| Formula | Space group | Theory | Remark | Energy relative to the Pm ordering [meV per atom] |
|---|---|---|---|---|
| monoclinic ordered LaFeSi0.5Ge1.5 | #8 | r²SCAN+rVV10 | doubtful: it includes the strain energy of another functional's geometry | 32.22 |